KSb2Cl7 in P-1 by r2SCAN+rVV10 → electron effective mass 1.60 m0
Cs2PCl7 in Fm-3m by r2SCAN+rVV10 → electron effective mass 0.45 m0
PbAu₂SiSe₄ in I222, no. 23, on the lattice of BaAu2SiSe4 by DFT-PBEsol (remark: doubtful: the gap is so narrow that the bands may be inverted) → electron effective mass 0.27 m0
Pb₂CuPuO₈ (lead copper plutonium oxide) in C2/m, no. 12 by DFT-r2SCAN → electron effective mass 0.95 m0
C₁₀H₁₀CdCl₄N₂ in C2/c, no. 15 by r2SCAN+rVV10 → electron effective mass 13.00 m0
NaPTeO₅ in P-1, no. 2 by DFT-r2SCAN → electron effective mass 1.50 m0
cubic K3Sb in Fm-3m by r2SCAN+rVV10 → electron effective mass 0.18 m0
Tl2CrF5 in P4/mmm by r2SCAN+U → electron effective mass 1.40 m0
C₁₁H₁₂BrClN₂O₂ in P-1, no. 2 by r2SCAN+rVV10 → electron effective mass 5.20 m0
Ba₃GaBi₃ intermetallic in Cmce, no. 64 by r2SCAN+rVV10 → electron effective mass 0.45 m0
ordered SnSe₀.₅S₁.₅ in Pm, no. 6 by r2SCAN+rVV10 → electron effective mass 0.52 m0
KLi₂I₃ (potassium lithium iodide) in P-4m2, no. 115 by r2SCAN+rVV10 → electron effective mass 0.35 m0